Computed values

## quadruple perovskite LaCu$_{3}$Ru$_{4}$O$_{12}$
DFT (r2SCAN) results
unit cell volume (40 atoms): 416.8 Å³
volume per atom: 10.42 Å³

## Sr4Bi2O (I4/mmm)
DFT (LDA) results
unit cell volume (Z = 2): 414.1 Å³

## CuFeOS (Pm)
PET-OMat-S (machine-learned potential) results
remark: doubtful: it relaxed to a cell whose proportions differ from the given one's by over 8%
unit cell volume: 58.32 Å³
number of atoms in the cell: 4

## Nb5Mn (Cmmm)
DFT (r2SCAN) results
unit cell volume (12 atoms): 201.0 Å³

## Ga4SbAs3 (Cmc21)
DFT (PBEsol) results
unit cell volume: 769.7 Å³
number of formula units Z: 4

## CaF2-type CoSi$_{2}$
MACE-MPA-0 (machine-learned potential) results
unit cell volume (Z = 4): 155.6 Å³

## LiNCO (Pm)
rev-vdW-DF2 results
unit cell volume: 87.82 Å³
number of atoms in the cell: 8

## Cs$_{2}$HgSnS$_{4}$ (C2)
PET-OMat-S (machine-learned potential) results
unit cell volume: 546.9 Å³
number of formula units Z: 2

## Ni$_{3}$CoAl$_{6}$ (P3m1)
DFT (PBEsol) results
unit cell volume (Z = 1): 134.3 Å³

## Bi$_{2}$O$_{2}$Se (I4/mmm)
DFT (r2SCAN) results
unit cell volume: 185.7 Å³
number of formula units Z: 2

## K$_{3}$SiTe$_{3}$ (C2/m)
DFT (r2SCAN) results
unit cell volume (28 atoms): 1057 Å³

## C$_{8}$H$_{20}$Cl$_{4}$Se$_{2}$Sn (P2$_{1}$/c)
r²SCAN+D3(BJ) results
unit cell volume (Z = 2): 815.7 Å³

## Y$_{6}$Zn$_{3}$Al$_{2}$Ga (Immm)
hybrid DFT (HSE06) results
unit cell volume (Z = 2): 554.6 Å³

## ZrIn$_{3}$ (Pm-3m)
DFT (r2SCAN) results
unit cell volume: 89.64 Å³
number of atoms in the cell: 4

## Cu$_{5}$InTe (P4/mmm)
DFT (r2SCAN) results
unit cell volume (Z = 1): 111.0 Å³

## TiAs2O6F2 (P-3)
r²SCAN+D3(BJ) results
unit cell volume: 152.6 Å³
number of formula units Z: 1